Simulation summary

r²SCAN+rVV10 gives orthorhombic lead dichloride (PbCl2) a phonon entropy S_ph(50 K) of 25.5 J/(mol K), a phonon entropy S_ph(100 K) of 58.2 J/(mol K), a phonon entropy S_ph(200 K) of 102.9 J/(mol K), a phonon entropy S_ph(298 K) of 131.4 J/(mol K), a phonon entropy S_ph(600 K) of 182.7 J/(mol K) and a phonon entropy S_ph(1000 K) of 220.8 J/(mol K). As measured, it has a standard entropy of 32.5 cal/(mol K) (single crystal, 298 K, emf cell measurements).
r²SCAN+U gives MnScInF6 (manganese scandium indium fluoride) (#149) a phonon entropy S_ph(50 K) of 48.6 J/(mol K), a phonon entropy S_ph(100 K) of 109.8 J/(mol K), a phonon entropy S_ph(200 K) of 210.6 J/(mol K), a phonon entropy S_ph(298 K) of 284.4 J/(mol K), a phonon entropy S_ph(600 K) of 431.1 J/(mol K) and a phonon entropy S_ph(1000 K) of 542.7 J/(mol K).
r²SCAN gives NaAsS2 (#14) a phonon entropy S_ph(50 K) of 16.4 J/(mol K), a phonon entropy S_ph(100 K) of 46.8 J/(mol K), a phonon entropy S_ph(200 K) of 97.2 J/(mol K), a phonon entropy S_ph(298 K) of 132.8 J/(mol K), a phonon entropy S_ph(600 K) of 199.2 J/(mol K) and a phonon entropy S_ph(1000 K) of 249.6 J/(mol K).
r²SCAN gives Sr4PtO6 (R-3c) a phonon entropy S_ph(50 K) of 20 J/(mol K), a phonon entropy S_ph(100 K) of 74 J/(mol K), a phonon entropy S_ph(200 K) of 180 J/(mol K), a phonon entropy S_ph(298 K) of 266 J/(mol K), a phonon entropy S_ph(600 K) of 440 J/(mol K) and a phonon entropy S_ph(1000 K) of 576 J/(mol K).
r²SCAN gives Cs2Al2As2O7 (#44) a phonon entropy S_ph(50 K) of 57 J/(mol K), a phonon entropy S_ph(100 K) of 129 J/(mol K), a phonon entropy S_ph(200 K) of 244 J/(mol K), a phonon entropy S_ph(298 K) of 333 J/(mol K), a phonon entropy S_ph(600 K) of 523 J/(mol K) and a phonon entropy S_ph(1000 K) of 679 J/(mol K).
r²SCAN gives strontium yttrium oxide (SrY2O4) (#63) a phonon entropy S_ph(50 K) of 9.8 J/(mol K), a phonon entropy S_ph(100 K) of 38.5 J/(mol K), a phonon entropy S_ph(200 K) of 103.6 J/(mol K), a phonon entropy S_ph(298 K) of 157.5 J/(mol K), a phonon entropy S_ph(600 K) of 268.1 J/(mol K) and a phonon entropy S_ph(1000 K) of 354.9 J/(mol K).
r²SCAN+rVV10 predicts that Tm(OH)2Cl (#11) has a phonon entropy S_ph(50 K) of 8.4 J/(mol K), a phonon entropy S_ph(100 K) of 29.4 J/(mol K), a phonon entropy S_ph(200 K) of 70.8 J/(mol K), a phonon entropy S_ph(298 K) of 106.2 J/(mol K), a phonon entropy S_ph(600 K) of 184.2 J/(mol K) and a phonon entropy S_ph(1000 K) of 249.0 J/(mol K).
r²SCAN+U+rVV10 predicts that titanium oxybromide (TiOBr) (#59) has a phonon entropy S_ph(50 K) of 9.0 J/(mol K), a phonon entropy S_ph(100 K) of 25.5 J/(mol K), a phonon entropy S_ph(200 K) of 56.1 J/(mol K), a phonon entropy S_ph(298 K) of 79.8 J/(mol K), a phonon entropy S_ph(600 K) of 127.5 J/(mol K) and a phonon entropy S_ph(1000 K) of 164.7 J/(mol K).
r²SCAN predicts that CuZnF6 (copper zinc fluoride) (#148) has a phonon entropy S_ph(50 K) of 12.0 J/(mol K), a phonon entropy S_ph(100 K) of 48.0 J/(mol K), a phonon entropy S_ph(200 K) of 125.6 J/(mol K), a phonon entropy S_ph(298 K) of 188.0 J/(mol K), a phonon entropy S_ph(600 K) of 315.2 J/(mol K) and a phonon entropy S_ph(1000 K) of 414.4 J/(mol K).
r²SCAN+U predicts that ZnCoSnO4 (Imma) has a phonon entropy S_ph(50 K) of 7.0 J/(mol K), a phonon entropy S_ph(100 K) of 30.8 J/(mol K), a phonon entropy S_ph(200 K) of 85.4 J/(mol K), a phonon entropy S_ph(298 K) of 134.4 J/(mol K), a phonon entropy S_ph(600 K) of 240.8 J/(mol K) and a phonon entropy S_ph(1000 K) of 326.2 J/(mol K).
r²SCAN predicts that Tm6UO12 (thulium uranium oxide) (#148) has a phonon entropy S_ph(50 K) of 34 J/(mol K), a phonon entropy S_ph(100 K) of 118 J/(mol K), a phonon entropy S_ph(200 K) of 283 J/(mol K), a phonon entropy S_ph(298 K) of 422 J/(mol K), a phonon entropy S_ph(600 K) of 712 J/(mol K) and a phonon entropy S_ph(1000 K) of 946 J/(mol K).
r²SCAN+rVV10 predicts that Zr2SeS3 (C2/m) has a phonon entropy S_ph(50 K) of 19.2 J/(mol K), a phonon entropy S_ph(100 K) of 57.6 J/(mol K), a phonon entropy S_ph(200 K) of 129.6 J/(mol K), a phonon entropy S_ph(298 K) of 181.8 J/(mol K), a phonon entropy S_ph(600 K) of 281.4 J/(mol K) and a phonon entropy S_ph(1000 K) of 357.0 J/(mol K).
r²SCAN predicts that AgCu2VSe4 (silver copper vanadium selenide) (#111) has a phonon entropy S_ph(50 K) of 43.2 J/(mol K), a phonon entropy S_ph(100 K) of 110.4 J/(mol K), a phonon entropy S_ph(200 K) of 216.8 J/(mol K), a phonon entropy S_ph(298 K) of 288.8 J/(mol K), a phonon entropy S_ph(600 K) of 423.2 J/(mol K) and a phonon entropy S_ph(1000 K) of 524.0 J/(mol K).
r²SCAN predicts that Li3Sr2C6O6N6F (#176) has a phonon entropy S_ph(50 K) of 22 J/(mol K), a phonon entropy S_ph(100 K) of 86 J/(mol K), a phonon entropy S_ph(200 K) of 228 J/(mol K), a phonon entropy S_ph(298 K) of 350 J/(mol K), a phonon entropy S_ph(600 K) of 638 J/(mol K) and a phonon entropy S_ph(1000 K) of 902 J/(mol K).
r²SCAN gives SrTi2O5 (strontium titanium oxide) (#5) a phonon entropy S_ph(50 K) of 12.8 J/(mol K), a phonon entropy S_ph(100 K) of 41.6 J/(mol K), a phonon entropy S_ph(200 K) of 104.8 J/(mol K), a phonon entropy S_ph(298 K) of 160.0 J/(mol K), a phonon entropy S_ph(600 K) of 279.2 J/(mol K) and a phonon entropy S_ph(1000 K) of 376.0 J/(mol K).
r²SCAN predicts that CuPtO2 (copper platinum oxide) (#53) has a phonon entropy S_ph(50 K) of 6.8 J/(mol K), a phonon entropy S_ph(100 K) of 24.0 J/(mol K), a phonon entropy S_ph(200 K) of 56.8 J/(mol K), a phonon entropy S_ph(298 K) of 84.0 J/(mol K), a phonon entropy S_ph(600 K) of 144.0 J/(mol K) and a phonon entropy S_ph(1000 K) of 192.8 J/(mol K).
r²SCAN predicts that MoCr2Si6 (C222) has a phonon entropy S_ph(50 K) of 2.7 J/(mol K), a phonon entropy S_ph(100 K) of 23.4 J/(mol K), a phonon entropy S_ph(200 K) of 95.4 J/(mol K), a phonon entropy S_ph(298 K) of 162.9 J/(mol K), a phonon entropy S_ph(600 K) of 303.3 J/(mol K) and a phonon entropy S_ph(1000 K) of 414.9 J/(mol K).
r²SCAN gives AgTi2(PO4)3 (R-3c) a phonon entropy S_ph(50 K) of 40 J/(mol K), a phonon entropy S_ph(100 K) of 101 J/(mol K), a phonon entropy S_ph(200 K) of 225 J/(mol K), a phonon entropy S_ph(298 K) of 329 J/(mol K), a phonon entropy S_ph(600 K) of 572 J/(mol K) and a phonon entropy S_ph(1000 K) of 781 J/(mol K).
r²SCAN gives o-MoRuP a phonon entropy S_ph(50 K) of 3.6 J/(mol K), a phonon entropy S_ph(100 K) of 18.3 J/(mol K), a phonon entropy S_ph(200 K) of 50.4 J/(mol K), a phonon entropy S_ph(298 K) of 75.3 J/(mol K), a phonon entropy S_ph(600 K) of 124.2 J/(mol K) and a phonon entropy S_ph(1000 K) of 161.7 J/(mol K).
r²SCAN+rVV10 predicts that PbCl2-type tin(II) chloride (SnCl2) has a phonon entropy S_ph(50 K) of 24.9 J/(mol K), a phonon entropy S_ph(100 K) of 56.7 J/(mol K), a phonon entropy S_ph(200 K) of 101.4 J/(mol K), a phonon entropy S_ph(298 K) of 129.6 J/(mol K), a phonon entropy S_ph(600 K) of 180.9 J/(mol K) and a phonon entropy S_ph(1000 K) of 219.0 J/(mol K). Experiment gives it a standard entropy of 130 J/(mol K) (298 K).
r²SCAN predicts that SrHo2S4 (strontium holmium sulfide) (#62) has a phonon entropy S_ph(50 K) of 25.2 J/(mol K), a phonon entropy S_ph(100 K) of 79.1 J/(mol K), a phonon entropy S_ph(200 K) of 169.4 J/(mol K), a phonon entropy S_ph(298 K) of 231.7 J/(mol K), a phonon entropy S_ph(600 K) of 349.3 J/(mol K) and a phonon entropy S_ph(1000 K) of 437.5 J/(mol K).
r²SCAN predicts that CaLa2PdO6 (calcium lanthanum palladium oxide) (#14) has a phonon entropy S_ph(50 K) of 17 J/(mol K), a phonon entropy S_ph(100 K) of 59 J/(mol K), a phonon entropy S_ph(200 K) of 148 J/(mol K), a phonon entropy S_ph(298 K) of 222 J/(mol K), a phonon entropy S_ph(600 K) of 377 J/(mol K) and a phonon entropy S_ph(1000 K) of 500 J/(mol K).
r²SCAN+rVV10 predicts that RbCaAs (rubidium calcium arsenide) (#129) has a phonon entropy S_ph(50 K) of 24.3 J/(mol K), a phonon entropy S_ph(100 K) of 56.7 J/(mol K), a phonon entropy S_ph(200 K) of 101.1 J/(mol K), a phonon entropy S_ph(298 K) of 129.6 J/(mol K), a phonon entropy S_ph(600 K) of 180.9 J/(mol K) and a phonon entropy S_ph(1000 K) of 218.7 J/(mol K).
r²SCAN gives CuMg(SeO4)2 (P21/c) a phonon entropy S_ph(50 K) of 16 J/(mol K), a phonon entropy S_ph(100 K) of 59 J/(mol K), a phonon entropy S_ph(200 K) of 150 J/(mol K), a phonon entropy S_ph(298 K) of 227 J/(mol K), a phonon entropy S_ph(600 K) of 398 J/(mol K) and a phonon entropy S_ph(1000 K) of 541 J/(mol K).